## CdZn$_{2}$S$_{2}$Se [I$\bar{4}$m2]
LDA results
volume of the conventional unit cell: 253.4 Å³
number of formula units Z: 2

## sodium tantalum selenide Na$_{3}$TaSe$_{4}$ [I$\bar{4}$3m]
PBE results
volume of the conventional unit cell: 427.2 Å³
number of atoms in the cell: 16
volume per atom: 26.70 Å³